{"formula": "Ca3Ti2O7(100) covered by BeTe(110), fit 2", "xc": "r²SCAN+rVV10", "work of separation W_sep [J/m²]": 0.952, "shortest nearest-neighbor distance across the interface [Å]": 1.48, "interface dipole Δ [eV]": 3.21}
{"formula": "Nb(110) covered by Zr3O(10-11)", "xc": "r²SCAN+rVV10", "work of separation W_sep [J/m²]": 3.23, "shortest nearest-neighbor distance across the interface [Å]": 2.39, "V_CPD [eV]": -1.46}